Calculations on Y2ScInN4 (#47) (+2.25% shear strain between [100] and [010]) with PET-MAD-S 1.6 (machine-learned potential) yield an E_strain of 2.678 meV/atom and a stress in shear of 2.851 GPa.
Calculations on zinc-blende GaSb (F-43m) (+2.4% biaxial strain in the (001) plane, other dimensions held) with DFT (PBEsol) yield an E_strain of 10.58 meV/atom and an average in-plane stress (σ_xx + σ_yy)/2 (tensile > 0) of 2.515 GPa.
With PW91, we obtain for delta-AuSn (+1.6% biaxial strain in the (11-20) plane, other dimensions held) (remark: doubtful) an E_strain of 5.699 meV/atom.
Calculations on BN (F-43m) (-1.5% biaxial strain in the (001) plane) with r2SCAN meta-GGA yield an E_strain of 8.063 meV/atom and an average in-plane stress (σ_xx + σ_yy)/2 (tensile > 0) of -14.67 GPa.
Calculations on YSc4N5 (#166) (-0.8% biaxial strain in the (10-10) plane) with DFT (PBEsol) yield an E_strain of 2.377 meV/atom and an average in-plane stress (σ_xx + σ_yy)/2 (tensile > 0) of -3.761 GPa.
Calculations on rock salt calcium oxide (#225) (-1.5% uniaxial strain along [001]) with DFT (PBE) yield an E_strain of 1.829 meV/atom and a σ_uniaxial (tensile > 0) of -2.817 GPa.
Calculations on AlB2N3 (#119) (-1.6% biaxial strain in the (001) plane) with MS2 yield an E_strain of 8.273 meV/atom and an average in-plane stress (σ_xx + σ_yy)/2 (tensile > 0) of -10.92 GPa.
With DFT (PBEsol), we obtain for MgCdHgSe3 (P3m1) (+0.8% biaxial strain in the (11-20) plane) an E_strain of 0.754 meV/atom and an average in-plane stress (σ_xx + σ_yy)/2 (tensile > 0) of 0.599 GPa.
With PET-MAD-S 1.6 (machine-learned potential), we obtain for MgMoN2 (#194) (+2% biaxial strain in the (0001) plane, other dimensions held) an E_strain of 15.70 meV/atom and an average in-plane stress (σ_xx + σ_yy)/2 (tensile > 0) of 12.58 GPa.
Calculations on B1 barium selenide (-1% uniaxial strain along [111]) with LDA+SOC yield an E_strain of 0.448 meV/atom and a σ_uniaxial (tensile > 0) of -0.404 GPa.
With GFN1-xTB (tight binding), we obtain for rock salt indium nitride (#225) (-0.8% uniaxial strain along [001]) an E_strain of 0.703 meV/atom and a σ_uniaxial (tensile > 0) of -2.251 GPa.
Calculations on cubic diamond (carbon) (+2% biaxial strain in the (001) plane, other dimensions held) with DFT (PBEsol) (remark: doubtful) yield an E_strain of 16.00 meV/atom.
Calculations on ScInN2 (R-3m) (+5.4% shear strain between [0001] and [1-100]) with DFT (PBE) yield an E_strain of 8.466 meV/atom and a stress in shear of 4.073 GPa.
Calculations on In2GaN3 (#164) (+3% biaxial strain in the (0001) plane, other dimensions held) with GFN1-xTB (tight binding) yield an E_strain of 19.23 meV/atom and an average in-plane stress (σ_xx + σ_yy)/2 (tensile > 0) of 7.290 GPa.
With DFT (PBEsol), we obtain for antifluorite sodium selenide (#225) (+1% biaxial strain in the (111) plane, other dimensions held) an E_strain of 0.807 meV/atom and an average in-plane stress (σ_xx + σ_yy)/2 (tensile > 0) of 0.584 GPa.
Calculations on ZB indium phosphide (-1.5% biaxial strain in the (111) plane) with GFN1-xTB (tight binding) yield an E_strain of 4.611 meV/atom and an average in-plane stress (σ_xx + σ_yy)/2 (tensile > 0) of -1.874 GPa.
With DFT-LDA, we obtain for MgZn2O3 (#119) (-1% biaxial strain in the (100) plane) an E_strain of 1.652 meV/atom and an average in-plane stress (σ_xx + σ_yy)/2 (tensile > 0) of -2.259 GPa.
Calculations on Ag2Al2SeS3 (#5) (+3% biaxial strain in the (001) plane) with PBE+D3(BJ) (remark: doubtful: it includes the strain energy of another functional's geometry) yield an E_strain of 8.209 meV/atom.
Calculations on hexagonal niobium diboride (+1% uniaxial strain along [0001]) with MACE-MPA-0 (machine-learned potential) yield an E_strain of 0.724 meV/atom and a σ_uniaxial (tensile > 0) of 2.450 GPa.
Calculations on YNiSb (#216) (+3.6% biaxial strain in the (001) plane) with PET-OMAD-S (machine-learned potential) yield an E_strain of 33.24 meV/atom and an average in-plane stress (σ_xx + σ_yy)/2 (tensile > 0) of 6.705 GPa.
With DFT-LDA, we obtain for half-Heusler lithium zinc arsenide (#216) (-2% biaxial strain in the (001) plane) an E_strain of 5.728 meV/atom and an average in-plane stress (σ_xx + σ_yy)/2 (tensile > 0) of -2.833 GPa.
Calculations on B1 zinc oxide (+0.5% biaxial strain in the (001) plane) with DFT (PBEsol) yield an E_strain of 0.288 meV/atom and an average in-plane stress (σ_xx + σ_yy)/2 (tensile > 0) of 1.100 GPa.
With PET-OMat-S (machine-learned potential), we obtain for Nb2AlC MAX phase (P63/mmc) (-1.5% biaxial strain in the (10-10) plane) an E_strain of 6.899 meV/atom and an average in-plane stress (σ_xx + σ_yy)/2 (tensile > 0) of -5.157 GPa.
With GFN1-xTB (tight binding), we obtain for ordered Ge0.875Si0.125 (#156) (-0.75% uniaxial strain along [11-20]) an E_strain of 0.379 meV/atom and a σ_uniaxial (tensile > 0) of -0.658 GPa.
With DFT-LDA, we obtain for lead titanate (PbTiO3) (#99) (+1.2% biaxial strain in the (001) plane) an E_strain of 2.638 meV/atom and an average in-plane stress (σ_xx + σ_yy)/2 (tensile > 0) of 3.093 GPa.
Calculations on 211 MAX phase Ti2AlC (+2% biaxial strain in the (0001) plane) with CHGNet 0.3.0 (machine-learned potential) yield an E_strain of 6.344 meV/atom and an average in-plane stress (σ_xx + σ_yy)/2 (tensile > 0) of 3.251 GPa.
Calculations on zinc blende cadmium telluride (#216) (+0.5% biaxial strain in the (001) plane) with PET-OMat-S (machine-learned potential) yield an E_strain of 0.183 meV/atom and an average in-plane stress (σ_xx + σ_yy)/2 (tensile > 0) of 0.168 GPa.
With PET-OMat-S (machine-learned potential), we obtain for rock salt sodium chloride (+1.6% uniaxial strain along [110]) an E_strain of 0.626 meV/atom and a σ_uniaxial (tensile > 0) of 0.530 GPa.
With Tersoff (force field), we obtain for hexagonal gallium nitride (-2.25% biaxial strain in the (0001) plane) an E_strain of 15.69 meV/atom and an average in-plane stress (σ_xx + σ_yy)/2 (tensile > 0) of -10.05 GPa.
With PBEsol+D3(BJ), we obtain for Li3As (P63/mmc) (+2% uniaxial strain along [0001]) an E_strain of 1.583 meV/atom and a σ_uniaxial (tensile > 0) of 2.063 GPa.
With r2SCAN meta-GGA, we obtain for antifluorite rubidium selenide (#225) (+1.2% biaxial strain in the (001) plane) an E_strain of 1.026 meV/atom and an average in-plane stress (σ_xx + σ_yy)/2 (tensile > 0) of 0.328 GPa.
Calculations on GeSi5N8 (Pm) (-1% biaxial strain in the (001) plane) with GFN1-xTB (tight binding) yield an E_strain of 2.320 meV/atom and an average in-plane stress (σ_xx + σ_yy)/2 (tensile > 0) of -3.256 GPa.